Calculated properties

Within r²SCAN, RaGa2SiS6 (space group P1) is found to have a mean Bader basin volume (Ra) of 31.8 Å³, a mean Bader basin volume (Ga) of 12.4 Å³, a mean Bader basin volume (Si) of 5.7 Å³ and a mean Bader basin volume (S) of 29.2 Å³.